Simulation summary

With r2SCAN+rVV10, we obtain for NpCdCsSe₃ [Cmcm] a mean electron mass of 1.90 m_e. With r²SCAN, we obtain for Cr₃TlS₅ [C2/m] (at 600 K) a frequency below which heat is carried in 100 nm grains (50%) of 128 cm-1 and a frequency below which heat is carried in 100 nm grains (90%) of 210 cm-1.